Calculated properties

formula & space group & functional & net magnetic moment [μB per formula unit] \\
\hline
Cs$_2$TiSe$_3$ & Cmcm & PBE & 0.00 \\
ScHfCu & I4mm & r²SCAN & 0.64 \\
MgZnTe$_2$ & P$\bar{4}$m2 & r2SCAN+rVV10 & 0.00 \\
BaSr$_3$Al$_8$ & P4mm & r²SCAN & 0.00 \\
Re2CoRu & Pmm2 & r²SCAN & 0.00 \\
FePt$_6$Zn & P4/mmm & rMS-RPBEl & 4.20 \\
NaNiSn & Cmcm & r²SCAN & 0.00 \\
FrEuF$_3$ & Pm$\bar{3}$m & r²SCAN & 6.99 \\